DFT results

Compound, Space group, Method, Unit cell volume (8 atoms) [Å³], Volume per atom [Å³]
PdUSb2, P4/nmm, DFT-r2SCAN, 189.5, 23.69